Simulation summary

compound	symmetry	functional	result
IrPS	Pca21, No. 29	DFT (r2SCAN)	average Bader volume per Ir atom 16.2 Å3; average Bader volume per P atom 13.2 Å3; average Bader volume per S atom 16.1 Å3
Zr-V-Fe compound ZrVFe	Imma, No. 74	DFT (r2SCAN)	average Bader volume per Zr atom 15.2 Å3; average Bader volume per V atom 14.5 Å3; average Bader volume per Fe atom 17.7 Å3